At the DFT-r2SCAN level, cubic SrSnO3 (Pm-3m) shows a unit cell volume (Z = 1) of 66.90 Å³. According to DFT-PBEsol, hcp Y (P63/mmc) has a volume of the conventional unit cell (2 atoms) of 62.33 Å³. According to DFT-PBEsol, Cu<sub>5</sub>In<sub>4</sub>Sn (Cm) has a unit-cell volume (20 atoms) of 351.7 Å³. At the r2SCAN+U level, Mg3Pd5Ti3O19 (P-1) shows a unit cell volume (Z = 2) of 669.6 Å³.